Ca2Pt3Sn5 (Pnma), 119Sn Mössbauer spectrum
functional: r2SCAN
mean isomer shift against CaSnO3 or SnO2: 1.95 mm/s

Ba$_2$ZnIn$_3$Sn$_4$ (P$\bar{4}$m2), 119Sn Mössbauer effect
functional: r2SCAN
mean isomer shift against CaSnO3 or SnO2: 2.20 mm/s